Calculated properties

r²SCAN+U+rVV10 gives MnCa2F6 (I4/mmm) a modulus of rigidity (G) of 32 GPa and a Young's modulus E of 87 GPa. r²SCAN predicts that Ba6Ti5OS15 (C2221) has a stiffness coefficient c11 of 92.5 GPa, a stiffness coefficient c12 of 31.6 GPa, a stiffness coefficient c13 of 26.5 GPa, a stiffness coefficient c22 of 99.5 GPa, a stiffness coefficient c23 of 37.1 GPa and a stiffness coefficient c33 of 81.0 GPa. HSE gives HfAgNaCl6 (P-31c) a theoretical band gap of 4.45 eV. GFN1-xTB (tight binding) predicts that WSe3 (Pm-3m) has a volume of 29.4 Å³ per atom. r²SCAN predicts that a statistically disordered mixed crystal of TaCrAlC (P6_3/mmc) has a volume of 13.1 Å³ per atom. r²SCAN gives RhSbS3 (Pnma) (at 300 kelvin) a cutoff frequency for 50% of the phonon heat transport in 100 nm grains of 87 cm-1 and a cutoff frequency for 90% of the phonon heat transport in 100 nm grains of 176 cm-1. LDA gives PdGeS4 (P2/m) (pressurized to 2 GPa) a volume of 17.6 Å³ per atom. r²SCAN gives Lu2InSi2 (P4/mbm) a ΔH_f of -0.65 eV/atom. r²SCAN predicts that Sn3InY4 (Pmm2) has a λ at the reflectance dip of 690 nm and a minimum reflectance of the dip of 40 %. r²SCAN predicts that ZrBaN2 (I-42d) has a shortest Zr–N bond length of 2.08 Å and a shortest Ba–N bond length of 2.76 Å. r²SCAN gives FeMoHf (Imma) a number of electrons in occupied 5d states per Hf atom of 3.0, an E_F-referenced center of mass of the occupied Hf 5d partial DOS of -1.95 eV, a number of electrons in occupied 4d states per Mo atom of 5.4, an E_F-referenced center of mass of the occupied Mo 4d partial DOS of -2.34 eV, a number of electrons in occupied 3d states per Fe atom of 6.7 and an E_F-referenced center of mass of the occupied Fe 3d partial DOS of -2.57 eV. r²SCAN gives Zn(Ga) in a-InGaZnO4 (site-averaged) (remark: the same calculation in HSE06 failed its lab check; a learned potential made the glass) an E(-/0) - E_VBM of 0.26 eV. r²SCAN gives AuRhSr2 (Amm2) a volume-normalised absorption cross-section of a small spherical particle in water over 400–700 nm of 21 μm²/μm³ and a volume-normalised absorption cross-section of a small spherical particle in water over 700–1350 nm of 6.2 μm²/μm³. r²SCAN gives NiAs-type CrSe (P6_3/mmc) a centroid of the Cr-projected phonon DOS of 155 cm-1 and a centroid of the Se-projected phonon DOS of 130 cm-1. r²SCAN gives Rh3Ho5 (P6_3/mcm) a Re(ε) at 633 nm of -0.88 and an imaginary permittivity ε″ at 633 nm of 19. r²SCAN gives Ga3InN4 (Cm) a hole polaron coupling constant α of 1.0 and an electron polaron coupling constant α of 0.35. r²SCAN predicts that IrOsEuSi2 (I-4m2) has a volume of 17.3 Å³ per atom. r²SCAN gives TaVGe4 (C2/m) a lightness (L*) of 78, a CIELAB a* (+ red, − green) of -2, a CIE b* of -1 and a C*_ab of 2. r²SCAN+rVV10 with HSE06 band edges gives Ac vacancy in CaAcAgTe3 (P21/m) (remark: further charges may be stable) a zero-phonon energy for hole capture at a centre of charge 0 of 0.76 eV, a structural relaxation energy after a defect of charge 0 captures a hole of 0.37 eV, an average phonon energy for hole capture in charge state 0 of 11 meV, a lower-bound Huang-Rhys factor for capture of a hole by the defect with charge 0 of 34.8, a classical hole capture barrier (q = 0) of 0.10 eV and an emission peak energy for radiative hole capture in charge state 0 of 0.39 eV. r²SCAN predicts that InAuAg3 (Pnma) has a N(E_F) of 0.32 per eV per atom. r²SCAN gives Sn2FeZr6 (P-62m) a mass density of 7.19 g/cm^3. r²SCAN gives SnAg3 (Cmcm) a theoretical band gap of 0.00 eV. When SnAg3 (Pmmn) is measured, the band gap is 0 eV (a metal, no gap). r²SCAN with HSE06's shift predicts that a-Ge-S-Te-Se (24 at.% S, 22 at.% Te and 12 at.% Se, balance Ge) (remark: a learned potential made the glass) has an index of refraction at 1550 nm of 3.352. r²SCAN gives TiZr4N5 (I4/m) a stiffness coefficient c11 of 514 GPa, a stiffness coefficient c12 of 148 GPa, a stiffness coefficient c13 of 122 GPa, a stiffness coefficient c33 of 559 GPa, a stiffness coefficient c44 of 130 GPa and a stiffness coefficient c66 of 152 GPa.